## α-quartz SiO2, H_{i}–H_{i}
HSE06 hybrid DFT results
remark: H_i–H_i(+2) is lower with its parts further apart
pairing energy (EF at the VBM, energy cost of separating the pair): -1.15 eV

## ordered Ta0.5Nb0.5N (Pmm2, No. 25)
PET-MAD-S 1.6 (machine-learned potential) results
lowest optical phonon frequency at Γ (imaginary shown as negative): 189.1 1/cm

## CaPd2In7 (I4/mmm, No. 139)
r2SCAN meta-GGA results
principal component of the electric field gradient at the calcium site: 0.43 ×10²¹ V/m²
ηQ(Ca): 0.00
magnitude of CQ(Ca): 0.426 MHz
highest pure quadrupole resonance frequency of calcium: 0.091 MHz
principal component of the electric field gradient at the palladium site: -1.47 ×10²¹ V/m²
ηQ(Pd): 0.00

## YVB4 (Pbam, No. 55), (010) face, 2 B termination above Y
r2SCAN meta-GGA results
γ_surf: 2.80 J/m^2

## Ni3Pt2Cu2 (C2/m)
r2SCAN+SOC results
Pt orbital moment for magnetization along the b axis: 0.077 μB
Cu orbital moment for magnetization along the b axis: -0.003 μB

## MnNi2Au (P4/mmm, No. 123)
r2SCAN meta-GGA results
R(450 nm): 58 %
R(550 nm): 63 %
R(633 nm): 63 %
R(650 nm): 61 %

## LaScCu2Si2 (P-3m1, No. 164), (10-10) face, CuSi termination above LaSc
r2SCAN meta-GGA results
γ_surf: 1.76 J/m^2

## I4/mmm K2MgH4(001)/F-43m ZnS(110) heterojunction
r2SCAN+rVV10 with HSE06 band edges results
valence band offset Ev(K2MgH4) − Ev(ZnS): 0.248 eV
conduction band offset Ec(K2MgH4) − Ec(ZnS): 1.45 eV